amorphous 65.9SiO2–22B2O3–12.2ZnO (mol%) by r2SCAN+rVV10 (remark: a learned potential made the glass; the cells have voids; this method failed its lab check; its conductivities tend to be low) -> Allen-Feldman thermal conductivity at 300 K 0.740 W/(m K), thermal diffusivity at 300 K 0.428 mm²/s
Cs2PbV3F12 in C2/m by r2SCAN+U -> hole mass (at 15° from the normal to the ab plane) 3.4 m_e, hole mass (along b) 9.9 m_e
NiCoSe2 in P-4m2 by r2SCAN+rVV10 -> layer thickness between outermost nuclei 2.84 Å, layer strain when freed 0.4 %, layer spacing in the crystal 5.36 Å, shortest contact between layers 3.63 Å
K2TeCl4 in I4/mmm, Sb on Te's site by r2SCAN+rVV10, against HSE06's band edges -> defect's deepest level, from the nearer band edge 1.07 eV, defect's donor level, below the conduction-band bottom 1.86 eV, dopant acceptor level above the valence-band top 2.14 eV
silver metavanadate in P21/m by r2SCAN+SOC -> valence spin splitting 0.00 meV, valence spin splitting coefficient α 0.00 eV Å, conduction spin splitting 0.00 meV, conduction spin splitting coefficient α 0.00 eV Å
SrGaSiH in P3m1, +2.4% (10-10) biaxial strain by hybrid DFT (HSE06) (remark: doubtful: two programs disagree under PBEsol) -> mean distance to the nearest neighbour 2.115 Å, shortest distance from Ga to its first shell of neighbours 1.765 Å, longest distance from Ga to its first shell of neighbours 1.765 Å
CdMgSTe in Pmm2, -1.5% (100) biaxial strain by DFT (PBEsol) -> volume 27.8 Å³/atom
rubidium disulfide in P-62m by hybrid DFT (HSE06) -> computed least direct gap 2.83 eV, computed band gap with spin-orbit coupling 2.66 eV
Sc4Pb2N in I4/mmm by DFT (r2SCAN) -> mean interband ε2 from 800 to 2500 nm 19
Tb2Cu(SO4)2(OH)4 in P21/c, for T = 300 K by DFT (r2SCAN) -> lattice thermal conductivity within one 100 nm grain (a) 1.9 W/(m K)
Nb4SnB2P in P-6m2 by DFT (r2SCAN) -> interband ε2 (3 eV) 15, interband ε2 (5 eV) 14
YPtB4 in I4/mmm by DFT (r2SCAN) (remark: metallic, and in good metals electrons carry most of the heat) -> bulk over shear modulus 1.62, longitudinal sound speed 6.80 km/s, transverse sound speed 3.96 km/s, mean sound speed 4.39 km/s, Debye temperature 586 K, minimum lattice thermal conductivity 1.6 W/(m K)
AsSeI in P21/m by HSE06+D3(BJ) -> lowest optical phonon at the zone centre (negative if imaginary) 43.66 cm⁻¹
Sr2CdBiSb in Cmc21 by r2SCAN shifted to the HSE06 gap+SOC -> refractive index at 589 nm (along a) 4.35, refractive index at 589 nm (along b) 4.21, refractive index at 589 nm (along c) 4.06
rubidium hydrosulfide in Cmcm, pressure: 3 GPa, input structure: Ama2 by hybrid DFT (HSE06) -> computed band gap 4.45 eV
MnVO3-II by r2SCAN+U -> mean Bader charge (Mn) 1.57 e, mean Bader charge (V) 2.20 e, mean Bader charge (O) -1.26 e
Pd6Au5Al in Cmmm by DFT (r2SCAN) -> computed band gap with spin-orbit coupling 0.00 eV
W2Rh4Pt3 in C2/m by DFT (r2SCAN) -> absorption of a small sphere in water (400 to 700 nm) 8.4 μm²/μm³, absorption of a small sphere in water (700 to 1350 nm) 2.7 μm²/μm³
LuInGa2N4 in P3m1 by DFT (PBEsol) -> computed band gap 0.88 eV
Tb4Mg3Co2 in P2/m by DFT (r2SCAN) -> mean Bader charge (Tb) 0.97 e, mean Bader charge (Mg) 0.00 e, mean Bader charge (Co) -1.95 e
Cr solute in Ag by DFT (r2SCAN) -> slope of the stacking-fault energy 0.301 mJ/m² per at.%, stacking-fault energy of the pure metal 18.212 mJ/m², volume added per dissolved atom -0.605 Å³
Rh4Cu2B3 in Amm2, neutral rhodium monovacancy (site 2 of 4), 36-atom cell, chemical potentials of the pure elements by MACE-MPA-0 (machine-learned potential) -> formation energy 2.11 eV
BaCuInS3 in Cmcm by DFT (r2SCAN) -> volume 22.2 Å³/atom
SrCu2Sn2 (4 0 -1) in C2/m, Cu termination above SrSn2 by DFT (r2SCAN) -> work function 3.58 eV